Simulation summary

DFT-r2SCAN run on Pt₉CoCr₂ (P4/mmm, No. 123) finished: cell volume V (12 atoms) = 177.0 Å³, volume per atom = 14.75 Å³